Calculated properties

Ba2TeBrCl2 (space group I4/mmm) by r²SCAN => density 4.18 g/cm³, energy above competing phases 69 meV/atom, cohesive energy 4.13 eV/atom
SnAu2Gd (space group Fm-3m) by r²SCAN => bulk modulus 96 GPa
Au2PtTh6 (space group P-62m) by r²SCAN => net magnetic moment 0.00 μB per atom
RaBaPt2 (space group Amm2) by r²SCAN => volume 30.6 Å³ per atom
ordered K0.5Li0.5TaO3 (space group Pmm2) by PBEsol => volume 12.5 Å³ per atom
Al2Ni3Be(010) surface (space group Cmmm), 6.0 Å film by MACE-MPA-0 (machine-learned potential) => surface energy 1.50 J/m²
AlGa2Nb (space group I4/mmm) by r²SCAN => density 6.93 g/cm³, cohesive energy 4.30 eV/atom, states at Fermi level 0.141 per eV per atom
Ti4Li2N5 (space group P-3m1) by PBEsol with the coupling to phonons => Sommerfeld coefficient γ 13.55 mJ/(mol K²)
ordered ZnTe0.25S0.75 (space group P-43m) by PBE+U+D3(BJ) => static dielectric constant 9.7
MnCaO3 (space group R-3) by r2SCAN+U => density 4.12 g/cm³, energy above competing phases 52 meV/atom
CdNaCsO2 (space group C2/m) by DD-r2SCANH with spin-orbit coupling => calculated band gap 3.61 eV
ordered Sc0.5In0.5N (space group R-3m) by SCAN => hole mass (harmonic mean over directions) 0.420 m_e
GaSrSiH (space group P3m1), -1% biaxial strain in the (0001) plane by PBEsol => bulk modulus 59 GPa
ZrOF2·3H2O (space group Cmcm) by r2SCAN+rVV10 => density 2.75 g/cm³, energy above competing phases 55 meV/atom, cohesive energy 4.47 eV/atom
Sb2SeS2 (space group R3m) by r2SCAN+rVV10 => volume 25.2 Å³ per atom
B2 PdZr (space group Pm-3m) by r2SCAN+rVV10 => net magnetic moment 0.00 μB per atom